DFT results

Kr [Pm3̄n] by SevenNet-l3i5+D3(BJ) (machine-learned potential) => cell volume V 415.8 Å³, number of atoms in the cell 8, volume per atom 51.97 Å³
Pb3HfZr2O9 [P3m1] by SevenNet-l3i5 (machine-learned potential) => cell volume V 226.2 Å³, number of formula units Z 1
CdZnTe₂ [P3m1] by Stillinger-Weber (force field) => unit cell volume 372.2 Å³, number of formula units Z 3
Fr₂Cd₂BrCl₅ [Amm2] by HSE06 hybrid DFT => unit cell volume 673.6 Å³, number of formula units Z 2
In4P2BiSb [Pmm2] by DFT-LDA => volume of the conventional unit cell 239.0 Å³, number of atoms in the cell 8
Hf₂V₃Mn [R3̄m] by HISS => cell volume V (hexagonal axes) 276.1 Å³, number of atoms in the cell 18
ZrGeSi2O8 [P3m1] by r2SCAN meta-GGA => conventional cell volume 248.2 Å³, number of atoms in the cell 12
MgIrSi [Pnma] by r2SCAN meta-GGA => cell volume 184.3 Å³, number of formula units Z 4
LaRh2In3 [P6/mmm] by DFT (PBEsol) => unit cell volume 126.7 Å³, number of atoms in the cell 6
TaSTe [R3m] by DFT-LDA => volume of the conventional unit cell (hexagonal axes) 191.8 Å³, number of atoms in the cell 9
SrAuGa [Pnma] by r2SCAN+rVV10 => volume of the unit cell 277.6 Å³, number of atoms in the cell 12
Li [Fm3̄m] by DFT (PBEsol) => unit cell volume 80.87 Å³, number of atoms in the cell 4